First-principles data

According to r2SCAN+SOC, n-type conduction in Al₂CaGe₂O₈ (No. 147) has a maximum S²σ/τ at 300 K of 2.8 ×10¹⁰ W/(m K² s), a maximum S²σ/τ at 600 K of 7.7 ×10¹⁰ W/(m K² s) and a maximum S²σ/τ at 900 K of 14 ×10¹⁰ W/(m K² s).

According to r2SCAN+SOC, n-type conduction in Ga₇Pt₃ (No. 229) (remark: The undoped crystal's own electrons and holes change the coefficient by 10 μV/K or more up to 10²¹ per cm³ at 300 K, up to 10²¹ at 600 K and up to 10²¹ at 900 K, and the second set's often at heavier doping and lower temperature too. Those values, of which some even have their sign reversed, hang on the overlap, and on giving electrons and holes the same relaxation time. HSE06 gives these bands no gap) has a maximum S²σ/τ at 300 K of 0.067 ×10¹⁰ W/(m K² s), a maximum S²σ/τ at 600 K of 0.033 ×10¹⁰ W/(m K² s) and a maximum S²σ/τ at 900 K of 0.022 ×10¹⁰ W/(m K² s).

At the r2SCAN+SOC level, n-type conduction in chondrodite (F₂Mg₅O₈Si₂) shows a maximum S²σ/τ at 300 K of 2.8 ×10¹⁰ W/(m K² s), a maximum S²σ/τ at 600 K of 7.7 ×10¹⁰ W/(m K² s) and a maximum S²σ/τ at 900 K of 14 ×10¹⁰ W/(m K² s).

At the HSE06+SOC level, positive charge carriers (holes) in CdIn₄P₄S (No. 160) shows a maximum S²σ/τ at 300 K of 4.8 ×10¹⁰ W/(m K² s).

According to r2SCAN+SOC, positive charge carriers (holes) in Ag₂S₄SnSr (No. 23) (remark: The undoped crystal's own electrons and holes change the coefficient by 10 μV/K or more up to 10¹⁸ per cm³ at 600 K and up to 10¹⁹ at 900 K, and the second set's often at heavier doping and lower temperature too. Those values hang on the gap, and on giving electrons and holes the same relaxation time. r2SCAN usually makes a gap too narrow. HSE06 gives these bands a gap of 1.11 eV) has a maximum S²σ/τ at 300 K of 3.2 ×10¹⁰ W/(m K² s), a maximum S²σ/τ at 600 K of 8.7 ×10¹⁰ W/(m K² s) and a maximum S²σ/τ at 900 K of 15 ×10¹⁰ W/(m K² s).

According to r2SCAN+SOC, positive charge carriers (holes) in Al₄As₄SeZn (No. 160) has a maximum S²σ/τ at 300 K of 3.7 ×10¹⁰ W/(m K² s).

At the HSE06 level, positive charge carriers (holes) in AuO₆Sm₃ (No. 2) shows a maximum S²σ/τ at 300 K of 13 ×10¹⁰ W/(m K² s), a maximum S²σ/τ at 600 K of 30 ×10¹⁰ W/(m K² s) and a maximum S²σ/τ at 900 K of 36 ×10¹⁰ W/(m K² s).

According to r2SCAN+SOC, positive charge carriers (holes) in HgMgSe₂ (No. 156) (remark: The undoped crystal's own electrons and holes change the coefficient by 10 μV/K or more up to 10¹⁸ per cm³ at 600 K and up to 10¹⁹ at 900 K, and the second set's often at heavier doping and lower temperature too. Those values, of which some even have their sign reversed, hang on the gap, and on giving electrons and holes the same relaxation time. r2SCAN usually makes a gap too narrow. HSE06 gives these bands a gap of 1.03 eV) has a maximum S²σ/τ at 300 K of 6.8 ×10¹⁰ W/(m K² s), a maximum S²σ/τ at 600 K of 20 ×10¹⁰ W/(m K² s) and a maximum S²σ/τ at 900 K of 36 ×10¹⁰ W/(m K² s).

At the HSE06+SOC level, positive charge carriers (holes) in AsCaCu (No. 194) shows a maximum PF/τ at 300 K with a Seebeck coefficient of at least 100 μV/K in magnitude of 3.2 ×10¹⁰ W/(m K² s) and a maximum PF/τ at 600 K with a Seebeck coefficient of at least 100 μV/K in magnitude of 12 ×10¹⁰ W/(m K² s).

At the r2SCAN+SOC level, holes in ScSeS (C2/m) (remark: The undoped crystal's own electrons and holes change the coefficient by 10 μV/K or more up to 10¹⁹ per cm³ at 600 K and up to 10²⁰ at 900 K, and the second set's often at heavier doping and lower temperature too. Those values hang on the gap, and on giving electrons and holes the same relaxation time. r2SCAN usually makes a gap too narrow. HSE06 gives these bands a gap of 0.89 eV) shows a maximum PF/τ at 300 K with a Seebeck coefficient of at least 100 μV/K in magnitude of 23 ×10¹⁰ W/(m K² s).

According to HSE06+SOC, positive charge carriers (holes) in N₄Ti₂Zr (No. 63) has a maximum S²σ/τ at 300 K of 2.9 ×10¹⁰ W/(m K² s), a maximum S²σ/τ at 600 K of 11 ×10¹⁰ W/(m K² s) and a maximum S²σ/τ at 900 K of 22 ×10¹⁰ W/(m K² s).

At the HSE06+SOC level, positive charge carriers (holes) in O₂SSc₂ (No. 194) shows a maximum S²σ/τ at 300 K of 13 ×10¹⁰ W/(m K² s), a maximum S²σ/τ at 600 K of 33 ×10¹⁰ W/(m K² s) and a maximum S²σ/τ at 900 K of 50 ×10¹⁰ W/(m K² s).